Within r²SCAN, rhombohedral Pb4Se3Te (space group R3m) is found to have a crystallographic density D_x of 6.201 g/cc, an average nearest-neighbour interatomic distance of 2.890 Å, a lattice parameter a of 4.238 Å, a unit cell dimension c of 61.63 Å and an average distance from the Pb site to its 4 nearest neighbors of 3.068 Å.